AgFSSr (space group P4/nmm) by r²SCANh -> unit-cell volume 150.6 Å³, number of atoms in the cell 8
Ge₄HfTa₂V₄Zr (space group I4mm) by PBEsol -> unit-cell volume 372.5 Å³, number of formula units Z 2
Co₂FeSn (space group P4/mmm) by PET-OMat-S (machine-learned potential) -> cell volume V 53.92 Å³, number of formula units Z 1
NbS₄Sn (space group Cmmm) by MACE-MPA-0 (machine-learned potential) -> unit-cell volume 269.7 Å³, number of formula units Z 2, volume per atom 22.48 Å³
V2AlC MAX phase (space group P63/mmc) by HISS -> volume of the unit cell (Z = 2) 90.90 Å³
Cd₂Ga₃InO₈ (space group R3̄m) by r²SCAN+D4 -> unit-cell volume (hexagonal axes) 499.2 Å³, number of formula units Z 3
hexagonal OZr by LAK -> unit-cell volume (Z = 3) 79.96 Å³
Al₃InMg₂O₈ (space group Cm) by r2SCAN -> conventional cell volume 260.0 Å³, number of formula units Z 2
BiCa (space group P6₃/mmc) by LDA -> unit-cell volume (Z = 2) 130.4 Å³
CsHgLiTe₂ (space group I4̄m2) by r²SCAN+rVV10 -> volume of the conventional unit cell 331.5 Å³, number of atoms in the cell 10
AtO₆RbSr₂ (space group R3̄) by r²SCAN+D3(BJ)-ATM -> unit cell volume (hexagonal axes) 525.9 Å³, number of atoms in the cell 30, volume per atom 17.53 Å³
As₄Sc₈Se₃ (space group C2/m) by PBEsol -> unit cell volume (Z = 2) 618.0 Å³
elpasolite Cl₆Cs₂KSc by MACE-MPA-0 (machine-learned potential) -> cell volume V (40 atoms) 1359 Å³
MnTa (space group Pm3̄m) by r2SCAN -> cell volume 28.24 Å³, number of formula units Z 1, volume per atom 14.12 Å³
ordered Zn₀.₅Cd₀.₅SnO₃ (space group Cm) by PBE -> volume of the conventional unit cell 282.9 Å³, number of atoms in the cell 20
Al₂MgO₆Zr (space group Imm2) by PBEsol -> unit cell volume 190.1 Å³, number of formula units Z 2
C₂GaMo₄Zn (space group P6̄m2) by PBEsol -> unit cell volume 103.7 Å³, number of atoms in the cell 8
Br₁₂NaSn₅ (space group C2/m) by r²SCAN+rVV10 -> unit cell volume 1176 Å³, number of formula units Z 2
AgIO₄ (space group I4̄2m) by PBE+D3(BJ) -> cell volume V (12 atoms) 193.1 Å³
ordered ZnS₀.₅Te₀.₅ (space group P3m1) by PBE -> unit-cell volume 98.93 Å³, number of atoms in the cell 4
BBaMnO₄ (space group Pnma) by r²SCAN+U+rVV10 -> unit cell volume 352.0 Å³, number of formula units Z 4, volume per atom 12.57 Å³
AgAl₂Cu (space group P6̄m2) by PBE -> volume of the conventional unit cell (4 atoms) 61.96 Å³, volume per atom 15.49 Å³
NaI (space group P63/mmc) by r2SCAN -> unit cell volume (Z = 2) 134.8 Å³
Al₃LaRh₂ (space group P6/mmm) by r2SCAN -> unit cell volume 108.3 Å³, number of formula units Z 1